| formula | space group | case | method | ΔE relative to the Pna21 configuration [meV/atom] |
|---|---|---|---|---|
| monoclinic BeZnTe2 | Pm | Pm ordered phase, 50% dissimilar pairs | MACE-MPA-0 (machine-learned potential) | 14.84 |